r2SCAN+rVV10 predicts that CsAg$_2$AuS$_2$ (space group No. 12) has an average net Bader charge per Cs atom of 0.82 e, an average net Bader charge per Ag atom of 0.27 e, an average net Bader charge per Au atom of -0.05 e and an average net Bader charge per S atom of -0.65 e. optB88-vdW predicts that Y$_3$PdCu$_2$ (space group No. 123) has an average volume per atom of 21 Å3/atom. r2SCAN gives Ba2FeIr3O12 (space group R-3m) a bulk elastic modulus of 124 GPa. r2SCAN + spin-orbit coupling gives Mn$_2$RhS$_4$ (space group No. 12) a MCA constant of 0.14 MJ/m³ and a magnetic anisotropy ΔE of 0.052 meV per magnetic atom.